Calculated properties

- ScInAlN3 [C2/c]: PET-OMAD-S (machine-learned potential) volume of the conventional unit cell 258.0 Å³, number of formula units Z 4
- K3LiCr2O8 [P-3m1]: MACE-MPA-0 (machine-learned potential) volume of the conventional unit cell 220.7 Å³, number of formula units Z 1
- B2 LuIr [Pm-3m]: DFT-r2SCAN cell volume V 37.10 Å³, number of atoms in the cell 2
- NbMoS2Se2 [Pm]: PBE+D3(BJ) unit cell volume 113.4 Å³, number of formula units Z 1
- Pd4SiAs [Pnma]: DFT-r2SCAN cell volume (Z = 4) 357.4 Å³
- CuTa2O6 [Immm]: r2SCAN+U conventional cell volume (Z = 4) 426.2 Å³
- Ni4In3Sn3Sb2 [R3m]: DFT-HSE06 cell volume (hexagonal axes, Z = 3) 714.0 Å³, volume per atom 19.83 Å³
- SnO2 [C2]: DFT-PBE cell volume V (Z = 8) 667.9 Å³
- B1 InN: DFT-PBEsol conventional cell volume 99.96 Å³, number of formula units Z 4
- Sc4Mn4PbSi3 [I4mm]: DFT-HSE06 unit-cell volume (Z = 2) 452.9 Å³
- BaPdAgGa [R3m]: DFT-PBEsol cell volume V (hexagonal axes, Z = 3) 290.2 Å³
- Er3Al5O12 garnet: PBE+D3 unit-cell volume (160 atoms) 1715 Å³
- HfWCSi [R3m]: PET-OMAD-S (machine-learned potential) (remark: doubtful: it relaxed to a cell whose proportions differ from the given one's by over 8%) volume of the unit cell (hexagonal axes, Z = 3) 167.6 Å³, volume per atom 13.96 Å³
- NbC [P-6m2]: DFT-PBEsol unit cell volume (Z = 1) 22.70 Å³, volume per atom 11.35 Å³
- ordered BeSn0.5Si0.5Sb2 [I-4]: PET-MAD-S 1.6 (machine-learned potential) unit cell volume (16 atoms) 419.4 Å³
- GaGeSe [R-3m]: r2SCAN+rVV10 cell volume V (hexagonal axes, 18 atoms) 431.5 Å³, volume per atom 23.97 Å³
- KLa2CuO4 [P-3m1]: r2SCAN+U unit cell volume (8 atoms) 146.8 Å³
- Ti6InBi [Pm-3]: DFT-r2SCAN volume of the unit cell 146.1 Å³, number of formula units Z 1
- SrZnAsF [P4/nmm]: DFT-r2SCAN conventional cell volume (Z = 2) 153.7 Å³
- Ba2HgH6 [I4/mmm]: DFT (LDA) unit-cell volume (18 atoms) 250.2 Å³
- Mg2NiCu [Fm-3m]: DFT (LDA) unit cell volume 219.1 Å³, number of atoms in the cell 16
- In2GaP3 [P3m1]: DFT-PBEsol conventional cell volume (Z = 1) 141.7 Å³
- GdAlO3 [R-3c]: MACE-MPA-0+D3(BJ) (machine-learned potential) unit-cell volume (hexagonal axes, 30 atoms) 308.9 Å³, volume per atom 10.30 Å³
- KAu(SO4)2 [C2/c]: DFT-r2SCAN unit cell volume (Z = 4) 674.9 Å³
- TaAu5 [C2/m]: DFT-HSE06 unit cell volume 210.9 Å³, number of formula units Z 2
- PdPtAg2O4 [P2/m]: DFT (LDA) unit-cell volume 102.1 Å³, number of atoms in the cell 8, volume per atom 12.76 Å³
- YTlSe2 [R-3m]: DFT-r2SCAN cell volume (hexagonal axes, 12 atoms) 349.7 Å³
- FeTlAl [I4mm]: DFT-r2SCAN (remark: doubtful) cell volume V (Z = 2) 107.4 Å³
- ScB3N4 [Pmm2]: rev-vdW-DF2 volume of the conventional unit cell (8 atoms) 84.92 Å³, volume per atom 10.62 Å³
- Ti2CSb [R-3m]: DFT-PBEsol conventional cell volume (hexagonal axes, 12 atoms) 177.6 Å³
- Hg3TeSe2 [Pm]: PET-OMat-S+D3(BJ) (machine-learned potential) volume of the conventional unit cell (12 atoms) 376.5 Å³
- Mo6TlB6 [P-4m2]: DFT-r2SCAN volume of the unit cell (Z = 2) 301.1 Å³